{"formula": "Cr5Se6", "sg": "P-31c", "xc": "r2SCAN", "magnetic moment [μB per atom]": 1.6}
{"formula": "ordered Ga0.25Al0.75Sb", "sg": "#31", "xc": "HSE06+D3", "magnetic moment [μB per atom]": 0.0}